Simulation summary

NdCo2In in Pmma; r²SCAN; net moment of the non-4f electrons: 3.67 μB per formula unit; magnetisation excluding the 4f contribution: 0.55 T; degree of spin polarisation at the Fermi energy in per cent (4f moments omitted): -16
Ho3NiGe2 in Pnma; r²SCAN; net moment of the non-4f electrons: 0.81 μB per formula unit; magnetisation excluding the 4f contribution: 0.072 T; degree of spin polarisation at the Fermi energy in per cent (4f moments omitted): 2
TmTcF7 in P21; r²SCAN; net moment of the non-4f electrons: 0.00 μB per formula unit
Ba2Sm2Fe4O11 in Cmmm; r²SCAN+U; net moment of the non-4f electrons: 0.00 μB per formula unit
Tb2Co3Ge5 in Ibam; r²SCAN; net moment of the non-4f electrons: 0.91 μB per formula unit; magnetisation excluding the 4f contribution: 0.066 T; degree of spin polarisation at the Fermi energy in per cent (4f moments omitted): -10